formula; space group; system; functional; electronic heat capacity coefficient γ [mJ/(mol K²)]; expt.
Ti2Pd2In; -; (100) film, about 11 Å thick (on the ordered crystal's own axes); PBEsol+DMFT; 20.940; -
Rh-Ni compound Rh4Ni; R-3m, #166; -; PBEsol+DMFT; 24.530; -
ruthenium iron zinc carbide (RuFe2ZnC); P4/mmm, #123; +3.6% strain applied along the [001] axis; PBEsol+DMFT; 93.15; -
BrCoSe; Pmmn, #59; -; PBEsol+DMFT; 3.597; -
Au-Ni-In compound Au2NiIn; I-4m2, #119; lattice fixed to that of Au2AgIn; PBEsol+DMFT; 8.980; -
AlB2-type B2Cr; -; -; PBEsol+DMFT; 17.916; Sommerfeld coefficient = 13.59 mJ/(mol K²)
Lu-Pd-Ag compound Lu2PdAg; P4/mmm, #123; +0.5% strain applied along the [110] axis; PBEsol+DMFT; 6.028; -
MoWAl10; P312; 1 + 1 superlattice; PBEsol+DMFT; 4.88; -